Fe4ZnGa3 (space group R-3m), -2.4% uniaxial strain along [1-100], other dimensions held
functional: PBEsol+DMFT
highest long-lived on-site d-electron moment in the paramagnetic (PM) phase: 0.975 Bohr magnetons
largest instantaneous d-shell moment m_inst: 1.896 Bohr magnetons
quasiparticle mass renormalization: 2.091

rhombohedral Cr4USe8 (space group R-3m, rhombohedral)
functional: DFT-r2SCAN
volume magnetization μ0M: 0.54 T
spin polarization at the Fermi level: 100 %